{"formula": "NiRuRh6", "sg": "P4/mmm", "xc": "r2SCAN", "E_hull [meV/atom]": 24, "atomisation energy per atom [eV/atom]": 5.43, "D(EF) [per eV per atom]": 1.04, "bare linear specific-heat coefficient γb [mJ/(mol K²)]": 19.68, "volumetric mass density [g/cm3]": 12.07}
{"formula": "NiCo8S8", "sg": "Fm-3m", "xc": "r2SCAN", "E_hull [meV/atom]": 65, "atomisation energy per atom [eV/atom]": 4.31, "D(EF) [per eV per atom]": 0.40, "bare linear specific-heat coefficient γb [mJ/(mol K²)]": 16.0, "volumetric mass density [g/cm3]": 5.53}
{"formula": "Zr4InAsN2", "sg": "P-6m2", "xc": "r2SCAN", "E_hull [meV/atom]": 68, "atomisation energy per atom [eV/atom]": 6.07, "D(EF) [per eV per atom]": 0.37, "bare linear specific-heat coefficient γb [mJ/(mol K²)]": 6.88, "volumetric mass density [g/cm3]": 7.23}
{"formula": "LaTaNbIr2", "sg": "I-4m2", "xc": "r2SCAN", "E_hull [meV/atom]": 5, "atomisation energy per atom [eV/atom]": 7.17, "D(EF) [per eV per atom]": 0.62, "bare linear specific-heat coefficient γb [mJ/(mol K²)]": 7.35, "volumetric mass density [g/cm3]": 12.45, "formation energy with SOC [eV/atom]": -0.665}
{"formula": "RhPt6Ga", "sg": "Fmmm", "xc": "r2SCAN", "E_hull [meV/atom]": 45, "atomisation energy per atom [eV/atom]": 5.50, "D(EF) [per eV per atom]": 1.13, "bare linear specific-heat coefficient γb [mJ/(mol K²)]": 21.36, "volumetric mass density [g/cm3]": 18.64, "formation energy with SOC [eV/atom]": -0.197}
{"formula": "Sc5Si3", "sg": "P6_3/mcm", "xc": "r2SCAN", "E_hull [meV/atom]": 0.0, "atomisation energy per atom [eV/atom]": 5.08, "D(EF) [per eV per atom]": 0.60, "bare linear specific-heat coefficient γb [mJ/(mol K²)]": 11.36, "volumetric mass density [g/cm3]": 3.27, "measured": "density = 3.3 g/cm³ (Mn5Si3 type)"}
{"formula": "HfRhAs", "sg": "Pnma", "xc": "r2SCAN", "E_hull [meV/atom]": 17, "atomisation energy per atom [eV/atom]": 5.95, "D(EF) [per eV per atom]": 0.06, "bare linear specific-heat coefficient γb [mJ/(mol K²)]": 0.42, "volumetric mass density [g/cm3]": 12.19, "formation energy with SOC [eV/atom]": -1.052}
{"formula": "Ta3Nb8", "sg": "C2/m", "xc": "r2SCAN", "E_hull [meV/atom]": 3, "atomisation energy per atom [eV/atom]": 6.85, "D(EF) [per eV per atom]": 1.35, "bare linear specific-heat coefficient γb [mJ/(mol K²)]": 35.0, "volumetric mass density [g/cm3]": 10.77, "formation energy with SOC [eV/atom]": -0.003}
{"formula": "CoMnN2", "sg": "I-42d", "xc": "r2SCAN", "E_hull [meV/atom]": 52, "atomisation energy per atom [eV/atom]": 4.63, "D(EF) [per eV per atom]": 0.27, "bare linear specific-heat coefficient γb [mJ/(mol K²)]": 2.56, "volumetric mass density [g/cm3]": 5.74}
{"formula": "Li2USe3", "sg": "C2/m", "xc": "r2SCAN", "E_hull [meV/atom]": 0.0, "atomisation energy per atom [eV/atom]": 4.23, "D(EF) [per eV per atom]": 0.17, "bare linear specific-heat coefficient γb [mJ/(mol K²)]": 2.40, "volumetric mass density [g/cm3]": 5.88, "formation energy with SOC [eV/atom]": -1.534}
{"formula": "YScS2", "sg": "R3m", "xc": "r2SCAN", "E_hull [meV/atom]": 31, "atomisation energy per atom [eV/atom]": 5.68, "D(EF) [per eV per atom]": 0.20, "bare linear specific-heat coefficient γb [mJ/(mol K²)]": 1.92, "volumetric mass density [g/cm3]": 4.18}
{"formula": "Fe10GaAl5", "sg": "I422", "xc": "r2SCAN", "E_hull [meV/atom]": 133, "atomisation energy per atom [eV/atom]": 4.30, "D(EF) [per eV per atom]": 0.45, "bare linear specific-heat coefficient γb [mJ/(mol K²)]": 16.8, "volumetric mass density [g/cm3]": 6.27}